PdO<sub>2</sub> (palladium oxide) (R-3m), calculated at 600 K by r2SCAN+rVV10 → median group velocity v<sub>g</sub> of the heat carriers in the most thermally resistive direction 1.2 km s⁻¹, median lifetime of heat-carrying phonons along the direction of lowest thermal conductivity 21 ps